First-principles data

Calculations on Hf2In (P63/mmc) with DFT-r2SCAN yield an interband ε2 (3 eV) of 17 and an interband ε2 (5 eV) of 9.1.
Calculations on GaCd3La4 (#166) with DFT-PBEsol yield a computed band gap of 0.00 eV.
With DFT-r2SCAN, we obtain for InPt5 (#12) a formation energy of -0.26 eV/atom.
With DFT-r2SCAN, we obtain for FeLaSiH (#129) a density of 5.60 g/cm³, an energy above competing phases of 18 meV/atom, a cohesive energy of 4.50 eV/atom and a states at Fermi level of 0.11 per eV per atom.